DFT results

TiNbAl2 in I-4m2; DFT (PBEsol); lowest optical phonon at the zone centre (negative if imaginary): 178.8 cm⁻¹; resistivity from phonons at 300 K (in the basal plane): 36.87 μΩ cm; resistivity from phonons at 300 K (along c): 21.72 μΩ cm; electron-phonon coupling constant λ: 0.359; electrons' mean free path at 300 K: 4.927 nm
HfZrC2 in R-3m; r2SCAN meta-GGA; lowest optical phonon at the zone centre (negative if imaginary): 156.6 cm⁻¹
PtCu3 in Pm-3m; DFT-LDA (remark: doubtful: the cell isn't fully relaxed); density of states within about 0.2 eV of the Fermi level: 0.458 states/eV per atom; mean Fermi velocity: 5.052 10⁵ m/s
Zn2STe in R3m, uniaxially strained by -1% along [0001]; GLLB-SC; mean electron effective mass: 0.17 m_e